Calculated properties

r²SCAN+rVV10 predicts that Pnma SrHfO3(010) on P4/nmm ThOS(001) has a separation work of 0.978 J m⁻², a shortest nearest-neighbour distance across the interface of 2.67 angstrom and an interface dipole of -0.0947 eV.

r²SCAN+rVV10 gives the ZnSnSb2(110)/tetragonal BaTiO3(210) interface a separation work of 0.77 J m⁻², a shortest nearest-neighbour distance across the interface of 2.04 angstrom and an interface dipole of 1.36 eV.

r²SCAN+rVV10 predicts that the Ga2AsP(100) [zincblende (110)]/Sb2S3(100) interface has a separation work of 0.35 J m⁻², a shortest nearest-neighbour distance across the interface of 2.48 angstrom and an interface dipole of 0.80 eV.

r²SCAN+rVV10 predicts that the MoB2(01-12)/Cu(110) interface, lattice match 4 has a separation work of 3.75 J m⁻², a shortest nearest-neighbour distance across the interface of 2.01 angstrom and a contact potential Vc of -0.308 eV.